We ran r2SCAN meta-GGA on Mo₂Rh₆Pt (space group Fmmm, no. 69) and found that its small-sphere absorption in water over the 400–700 nm range is 6.6 μm²/μm³ and its small-sphere absorption in water over the 700–1350 nm range is 2.0 μm²/μm³.
We ran r2SCAN+U on Sr₂NiRuO₆ (space group Fm-3m, no. 225) and found that its shear modulus G is 73.7 GPa, its E-modulus is 191 GPa, its Poisson's ratio is 0.29, its crystal density is 5.95 g/cm3, its bulk modulus is 154 GPa and its A^U is 0.03.
When RbKCuVSe₄ (space group P2/c, no. 13) is calculated with r2SCAN+rVV10, the magnetic moment is 0.0 Bohr magnetons per atom.
We ran HSE06 hybrid DFT on V on Zn's site in CdZnTe2 (space group P-4m2) and found that its transition level ε(+/0) measured from the VBM is 0.52 eV and its transition level ε(+/0) measured down from the CBM is 1.29 eV.
When InP/In0.5Al0.5As0.25P0.75 on InP(001) is calculated with HSE06 + spin-orbit coupling, the valence band step from In₀.₅Al₀.₅As₀.₂₅P₀.₇₅ to InP is 0.0158 eV and the calculated bandgap of InP is 1.38 eV.
When Ge₅H₁₀N₂Te₂ (space group C2/c, no. 15) (at 6 GPa) is calculated with rVV10, the hole effective mass (harmonic mean over directions) is 0.892 mₑ.
When Li₅Mn₂Fe₃O₁₀ (space group P-1, no. 2) is calculated with r2SCAN+U, the energy separation to the next valence band of the same spin is 0.16 eV.
We ran r2SCAN+U on LaZnNiFeO₆ (space group Cm, no. 8) and found that its N(E_F) is 0.041 per eV per atom.
When P63/mmc NbSe2(0001) on Ia-3 Mg3P2(110) is calculated with r2SCAN+rVV10 (remark: this method failed a lab check: work of separation), the work of separation per unit area is 0.710 J/m2.
We ran rev-vdW-DF2 on an isolated sheet of AgSbGa₂S₅ (space group P3m1, no. 156) (layer count 2) and found that its cleavage energy E_cl is 0.3 J/m2.
We ran r2SCAN meta-GGA on Cu₂SnSTeSe (space group P2₁, no. 4) and found that its crystal density is 5.624 g/cm3, its mean NN distance is 2.392 Å, its lattice parameter along the a axis is 6.989 Å, its lattice parameter b is 6.703 Å, its unit-cell parameter c is 7.012 Å and its lattice parameter β (conventional cell) is 119.4 °.
We ran r2SCAN meta-GGA on Y₄PtCu₃ (space group Pmm2, no. 25) and found that its N(E_F) is 0.69 per eV per atom.
In the lab, CoCr2O4 (Fd-3m) shows a saturation moment per atom of 0.0257 μB (spinel, 4 K). We ran r2SCAN+U on spinel CoCr2O4 (space group Fd-3m) and found that its μ_0M is 0.48 T.
We ran Boltzmann equation in r2SCAN, with K's mass set to 85.5 on perovskite KZnF₃ (space group Pm-3m, no. 221) (temperature: 300, mass of: K, mass: 85.5) and found that its directionally averaged κ_L at room temperature from the r2SCAN phonon BTE with one element's mass altered is 2.74 W/(m·K), its r2SCAN Boltzmann-transport lattice thermal conductivity κ_l along the best-conducting direction at room temperature after mass substitution on one element is 2.74 W/(m·K), its lattice thermal conductivity along the least conductive direction at room temperature (BTE, r2SCAN, one element's atomic mass modified) is 2.74 W/(m·K), its ratio of κ_ph along the most conductive direction to that along the least conductive at room temperature with one element assigned a different mass (Boltzmann transport, r²SCAN meta-GGA) is 1.00, its isotopically pure average lattice thermal conductivity at room temperature (r2SCAN, BTE, one element's mass changed) is 2.76 W/(m·K) and its average phonon linewidth-to-frequency ratio at room temperature from the r2SCAN Boltzmann transport equation with the mass of one element modified is 6.99 %.
We ran r2SCAN with hybrid band edges on ZnMgO (90% Zn) deposited on GaN (remark: a learned potential made the glass) and found that its valence band step from Zn₀.₉Mg₀.₁O₁ to GaN is 0.358 eV.
When KAg2SbS3 (space group P-1) is calculated with r2SCAN meta-GGA, the elastic stiffness C24 is 3.7 GPa, the elastic stiffness C25 is 1.2 GPa, the elastic stiffness C26 is 1.1 GPa, the elastic stiffness C34 is 2.8 GPa, the elastic stiffness C35 is -4.0 GPa and the elastic stiffness C36 is -2.1 GPa.